Simulation summary

1. GeSb₂Se₄ [R3̄m, No. 166], -2.25% uniaxial strain along [0001], other dimensions held: PBE0 computed smallest direct gap 0.743 eV
2. AgPS [Pnma, No. 62], at 1.5 GPa: r2SCAN meta-GGA computed smallest direct gap 0.558 eV
3. LaSBr [P4/nmm, No. 129]: r²SCAN+D3(BJ) computed smallest direct gap 3.361 eV
4. In2BNP2 [Cm]: HSE06 hybrid DFT computed smallest direct gap 0.648 eV
5. Be₂Cd₃STe₄ [Imm2, No. 44], at 2 GPa: HSEsol computed smallest direct gap 1.812 eV
6. Nb₂O₅ [C2/m, No. 12]: HSE06 hybrid DFT computed smallest direct gap 4.285 eV; vs experimental value: Nb2O5 (orthorhombic, Pbam): band gap 3.5 eV
7. Sn₉Ge₃Si₈ [C2, No. 5], +2% uniaxial strain along [001]: B1WC computed smallest direct gap 0.404 eV
8. CaBeZn₂S₄ [P3m1, No. 156]: r2SCAN meta-GGA computed smallest direct gap 2.824 eV
9. GaNbO₄ [C2/m, No. 12], +0.75% uniaxial strain along [100]: r2SCAN meta-GGA computed smallest direct gap 4.295 eV
10. LaSF [R3̄m, No. 166]: rMGGAC computed smallest direct gap 3.820 eV; vs experimental value: LaSF (tetragonal, PbFCl type, P4/nmm): optical gap 3.0 eV (diffuse reflectance)
11. GeH3BCl5PSi [P21/m], at 1 GPa: DD-PBE0 computed smallest direct gap 5.195 eV
12. Cs₅AuO₂Se [P4/mmm, No. 123], on the lattice of Cs5AuO2Te: GGA-PBEsol computed smallest direct gap 1.246 eV